DFT results

At the LDA level, Si4Ge3C (P-43m, No. 215) (remark: doubtful: it includes the strain energy of another functional's geometry) shows an E_mix (ref. SiC and SiGe, both F-43m) of 266.0 meV/atom.